Simulation summary

When AuCs3Br (space group Ama2) is calculated with r2SCAN, the width of the clear window above the lowest plasmon is 0.00 eV, the width of the hyperbolic range of photon energy is 0.27 eV, the chroma C* is 10, the lightness L* is 22, the redness a* is -2 and the yellowness b* is -10.

We ran r2SCAN on Ti9Sc8ZnN18 (space group C2/m) and found that its width of the clear window above the lowest plasmon is 0.00 eV, its width of the hyperbolic range of photon energy is 0.00 eV, its chroma C* is 15, its lightness L* is 48, its redness a* is -8 and its yellowness b* is -13.

We ran r²SCAN+rVV10 on Sc2GeO2 (space group I4/mmm) and found that its width of the clear window above the lowest plasmon is 0.06 eV, its width of the hyperbolic range of photon energy is 1.85 eV, its chroma C* is 41, its lightness L* is 63, its redness a* is 40 and its yellowness b* is 9.